We ran DFT (r2SCAN) on lanthanum silver silicide (La$_{2}$AgSi$_{3}$) (#44) and found that its La 5d electron count per atom (filled states) is 2.2, its occupied La 5d band center relative to the Fermi level is -2.32 eV, its La 4f electron count per atom (filled states) is 0.2, its occupied La 4f band center relative to the Fermi level is -1.83 eV, its Ag 4d electron count per atom (filled states) is 9.7 and its occupied Ag 4d band center relative to the Fermi level is -5.64 eV.
We ran DFT (r2SCAN) on Sr2NiRuZn6 (R-3m) and found that its Ni 3d electron count per atom (filled states) is 9.1, its occupied Ni 3d band center relative to the Fermi level is -2.05 eV, its Ru 4d electron count per atom (filled states) is 8.2, its occupied Ru 4d band center relative to the Fermi level is -1.93 eV, its Zn 3d electron count per atom (filled states) is 10 and its occupied Zn 3d band center relative to the Fermi level is -7.30 eV.
When AgBa$_{2}$O$_{2}$Br (#166) is calculated with r²SCAN+rVV10, the Br 4p electron count per atom (filled states) is 5.8 and the centroid of the occupied Br 4p PDOS (E$_{VBM}$ = 0) is -2.54 eV.
When barium gold zinc germanide (BaAuZnGe$_{2}$) (#119) is calculated with DFT (r2SCAN), the Ge 4s electron count per atom (filled states) is 1.7, the occupied Ge 4s band center relative to the Fermi level is -8.47 eV, the Ge 4p electron count per atom (filled states) is 3.5 and the occupied Ge 4p band center relative to the Fermi level is -2.85 eV.
When tantalum vanadium gallium nitride (Ta$_{2}$V$_{4}$Ga$_{3}$N$_{3}$) (#15) is calculated with DFT (r2SCAN), the Ga 4p electron count per atom (filled states) is 2.3, the occupied Ga 4p band center relative to the Fermi level is -3.79 eV, the N 2p electron count per atom (filled states) is 4.1 and the occupied N 2p band center relative to the Fermi level is -6.70 eV.
We ran r²SCAN+rVV10 on rubidium actinium uranium telluride (Rb$_{2}$AcUTe$_{4}$) (#10) and found that its Rb 4p electron count per atom (filled states) is 6.0, its centroid of the occupied Rb 4p PDOS (E$_{VBM}$ = 0) is -12.14 eV, its Ac 6d electron count per atom (filled states) is 1.9, its Ac 5f electron count per atom (filled states) is 0.4, its centroid of the occupied Ac 5f PDOS (E$_{VBM}$ = 0) is -3.19 eV and its U 6d electron count per atom (filled states) is 1.9.
When NaCmTiO$_{4}$ (#129) is calculated with DFT (r2SCAN), the O 2p electron count per atom (filled states) is 4.9 and the centroid of the occupied O 2p PDOS (E$_{VBM}$ = 0) is -2.97 eV.
When RuGa$_{2}$ intermetallic (#70) is calculated with DFT (r2SCAN), the Ru 4d electron count per atom (filled states) is 7.5, the centroid of the occupied Ru 4d PDOS (E$_{VBM}$ = 0) is -2.64 eV, the Ga 4s electron count per atom (filled states) is 1.0, the centroid of the occupied Ga 4s PDOS (E$_{VBM}$ = 0) is -7.26 eV, the Ga 4p electron count per atom (filled states) is 2.0 and the centroid of the occupied Ga 4p PDOS (E$_{VBM}$ = 0) is -4.62 eV.